Simulation summary

## CaPd2GeSi [I4mm]
HISS results
cell volume: 179.7 Å³
number of formula units Z: 2
volume per atom: 17.97 Å³

## tetragonal V4ZnCoO8 [I-4]
PBE+U results
cell volume (Z = 2): 313.9 Å³

## tetragonal NiCo5W2Ti2 [P4/mmm]
PBE results
cell volume (10 atoms): 128.8 Å³

## Ba3Pd4Zn4 [I-43m]
r²SCAN results
cell volume: 514.4 Å³
number of formula units Z: 2

## monoclinic Ti6PdS12 [C2/m]
r²SCAN results
cell volume (Z = 2): 719.3 Å³

## monoclinic Ni2CuSe3 [P21/m]
r2SCAN+rVV10 results
cell volume: 212.8 Å³
number of formula units Z: 2
volume per atom: 17.73 Å³

## tetragonal Ti3Sr3O8 [P4/mmm]
r²SCAN results
cell volume (Z = 1): 178.1 Å³

## hexagonal AcCl3 (actinium trichloride) [P63/m]
r²SCAN results
cell volume (Z = 2): 235.0 Å³

## Cs2NaAlI6 [P-3m1]
LDA results
cell volume (Z = 1): 384.6 Å³

## tetragonal BSb (boron antimonide) [P42/mnm]
r²SCAN results
cell volume: 153.2 Å³
number of atoms in the cell: 8
volume per atom: 19.15 Å³

## monoclinic Al4Cd2Se3S5 [Cm]
PET-MAD-S 1.6 (machine-learned potential) results
cell volume (28 atoms): 579.8 Å³

## rhombohedral RhZnP2 [R3m]
PET-OMat-S (machine-learned potential) results
cell volume (hexagonal axes): 229.1 Å³
number of atoms in the cell: 12

## orthorhombic Co2NiGe2 [Pmma]
PET-OMat-S (machine-learned potential) results
cell volume: 126.7 Å³
number of atoms in the cell: 10

## SnGe5C2 [Cmm2]
WC results
cell volume: 289.5 Å³
number of formula units Z: 2

## hexagonal ScC2 [P6/mmm]
PBE results
cell volume: 25.50 Å³
number of formula units Z: 1

## tetragonal AgSb2PSe2 [I-4m2]
PET-OMat-S (machine-learned potential) results
remark: doubtful: it relaxed to a cell whose proportions differ from the given one's by over 8%
cell volume: 351.9 Å³
number of formula units Z: 2

## monoclinic TaTiNdO6 [Pc]
r2SCANh results
cell volume: 221.4 Å³
number of atoms in the cell: 18

## InGaAl4P2Sb4 [Cm]
r²SCAN results
cell volume (24 atoms): 647.1 Å³

## Zr2ZnGa3 [R-3m]
r²SCAN results
cell volume (hexagonal axes, 18 atoms): 302.7 Å³
volume per atom: 16.82 Å³

## tetragonal MgCaP [I4/mmm]
MACE-MPA-0 (machine-learned potential) results
cell volume: 255.6 Å³
number of atoms in the cell: 12
volume per atom: 21.30 Å³

## cubic Bi3Ra4 [I-43d]
r2SCAN+rVV10 results
cell volume: 1293 Å³
number of atoms in the cell: 28
volume per atom: 46.19 Å³

## rhombohedral DyNaO2 [R-3m]
PBEsol results
cell volume (hexagonal axes, Z = 3): 164.1 Å³

## tetragonal KGaO2 (potassium metagallate) [I-42d]
OFR2 results
cell volume: 237.4 Å³
number of atoms in the cell: 16

## cubic IrFe [Pm-3m]
r²SCAN results
cell volume: 26.74 Å³
number of formula units Z: 1

## rhombohedral PbGaS [R-3m]
rev-vdW-DF2 results
cell volume (hexagonal axes): 460.7 Å³
number of formula units Z: 6

## tetragonal PtB (platinum monoboride) [P4/nmm]
HSEsol results
cell volume: 44.84 Å³
number of formula units Z: 2

## TiTa2Al [P4/mmm]
PBE results
cell volume (Z = 1): 68.74 Å³
volume per atom: 17.18 Å³

## orthorhombic Cs2SiP2 [Ibam]
r²SCAN results
cell volume: 668.0 Å³
number of atoms in the cell: 20

## trigonal Ge3Se2S [P3m1]
r2SCAN+rVV10 results
cell volume (Z = 1): 132.7 Å³

## trigonal In3PAs2 [P3m1]
PBE results
cell volume: 171.3 Å³
number of formula units Z: 1

## rhombohedral CaBaF2 [R-3m]
PBEsol results
cell volume (hexagonal axes): 309.3 Å³
number of formula units Z: 3

## PdB [Pnma]
LDA results
cell volume: 79.82 Å³
number of atoms in the cell: 8